melt-quenched amorphous Si0.61Ba0.26La0.13O1.368N0.204 by r²SCAN+rVV10 (remark: a learned potential made the glass; this method failed its lab check; its conductivities tend to be low) → κ_AF(100 K) 0.312 W/(m·K), κ_AF(150 K) 0.406 W/(m·K), κ_AF(200 K) 0.472 W/(m·K), κ_AF(250 K) 0.521 W/(m·K), κ_AF(400 K) 0.608 W/(m·K), κ_AF(500 K) 0.639 W/(m·K)
1T-Gd2CCl2, at T = 600 K by r²SCAN+rVV10 → κ_L,a 4.0 W/(m·K), lattice thermal conductivity along the b axis 4.0 W/(m·K), lattice thermal conductivity along the c axis 0.73 W/(m·K)
alpha-Al2O3 (R-3c), C on Al's site next to Cl on O's site by PBE0 (remark: C_Al–Cl_O(-2) can rearrange into a lower defect; C_Al–Cl_O(-2) has rearranged away from the named sites; C_Al–Cl_O can rearrange into a lower defect) → (2−/0) transition level above the valence band 5.73 eV
Rb2KTiOF5 (I4mm) by r2SCAN meta-GGA → density-of-states mass of conduction electrons 18 m0, effective density of states at the conduction band edge at 300 K 1.9e+21 per cm³, spacing of the two lowest CBs 0.69 eV, m_h* 11 m0, density of states effective mass of holes 15 m0, valence-band effective DOS at 300 K 1.4e+21 per cm³